Calculated properties

DFT (r2SCAN) run on Tm3GaC (No. 221) (remark: 4f moments left out) finished: net moment per formula unit = 0.00 μB
DFT (r2SCAN) run on Ba4Zr4Al14Te (No. 10) finished: net magnetic moment = 0.00 μB/formula unit
r2SCAN+rVV10 run on TlDyP2Se6 (No. 4) (remark: 4f moments left out) finished: net magnetic moment per f.u. = 0.00 μB
DFT (r2SCAN) run on Li3Cr3TiO8 (No. 166) finished: magnetic moment = 0.00 μB per formula unit
DFT-PBE run on Cs3YH6 (P21/c) finished: net moment per formula unit = 0.00 μB
r2SCAN+rVV10 run on Li2MgGeSe4 (No. 4) finished: total spin moment = 0.00 μB per formula unit
DFT (r2SCAN) run on CaSc2FeSe6 (No. 148) (remark: doubtful; another spin order may be lower) finished: total spin moment = 4.48 μB/formula unit
r2SCAN+SOC run on VSn2S5Se (No. 156) (remark: another spin order may be lower) finished: net magnetic moment per f.u. = 1.02 μB
HISS run on PdPtNi3 (No. 6) (remark: doubtful: the cells may be in different spin or electronic states, so their differences needn't come from the stated change; another spin order may be lower) finished: net magnetic moment per f.u. = 3.74 μB
r2SCAN+U run on TiWO4 (No. 141) finished: magnetic moment = 2.00 μB per formula unit
PBE+U run on SrCr2O4 (No. 31) finished: net moment per formula unit = 0.00 μB
DFT (r2SCAN) run on MnTh2CN2 (No. 71) finished: magnetic moment = 0.00 μB/formula unit
DFT (r2SCAN) run on Fe3Cr8S16 (P-4m2) finished: total spin moment = 18.00 μB per formula unit
DFT-PBEsol run on Co3O4 (No. 227) (remark: doubtful: a reported test of magnetic order or of stability may not show what is said of it; other calculations of this phase find no net moment) finished: magnetic moment per formula unit = 3.00 μB
hybrid DFT (HSE06) run on Ca3Ga2O6 (No. 139) finished: magnetic moment = 0.00 μB per formula unit
HSEsol run on Tl7AgSn8P8S32 (No. 1) finished: magnetic moment = 0.00 μB/formula unit
DFT (r2SCAN) run on Zr4CN (No. 12) finished: total magnetic moment = 0.00 μB/formula unit
r2SCAN+rVV10 run on Ca2Ga2O5 (No. 46) finished: total magnetic moment per formula unit = 0.00 μB
DFT (r2SCAN) run on Na5Fe4O8 (No. 81) finished: total spin moment = 1.00 μB per formula unit
AM05 run on CrIr3 (Pm-3m) finished: total spin moment = 1.10 μB/formula unit
DFT (r2SCAN) run on Zr3ZnGa3 (No. 63) finished: total spin moment = 0.00 μB per formula unit
WC run on ScMn2Ga4 (No. 139) (remark: other calculations of this phase find no net moment) finished: magnetic moment = 4.13 μB/formula unit
PBE+U run on Cs2VW3O12 (No. 8) (remark: another spin order may be lower) finished: magnetic moment = 1.01 μB/formula unit
DFT (r2SCAN) run on Fe2Sn3Si (No. 107) (remark: another spin order may be lower) finished: total magnetic moment = 4.07 μB/formula unit